SrNi2Sn2 in C2/m
functional: r2SCAN meta-GGA
interband contribution to ε_2 at 0.5 eV: 32
interband contribution to ε_2 at 0.75 eV: 30
interband contribution to ε_2 at 1 eV: 25
interband contribution to ε_2 at 1.25 eV: 24
interband contribution to ε_2 at 1.5 eV: 20
interband contribution to ε_2 at 2 eV: 11

Cu2Pt5Rh in Pbam
functional: r2SCAN meta-GGA
interband contribution to ε_2 at 0.5 eV: 144
interband contribution to ε_2 at 0.75 eV: 101
interband contribution to ε_2 at 1 eV: 74
interband contribution to ε_2 at 1.25 eV: 42
interband contribution to ε_2 at 1.5 eV: 30
interband contribution to ε_2 at 2 eV: 22

Ag2Au5Pt in Pbam
functional: r2SCAN meta-GGA
interband contribution to ε_2 at 3 eV: 8.5
interband contribution to ε_2 at 5 eV: 4.7

Ca4Pt5Y in P4/mmm
functional: r2SCAN meta-GGA
interband contribution to ε_2 at 3 eV: 5.1
interband contribution to ε_2 at 5 eV: 5.0

CuGa3Hf2 in Cm
functional: r2SCAN meta-GGA
interband contribution to ε_2 at 3 eV: 17
interband contribution to ε_2 at 5 eV: 14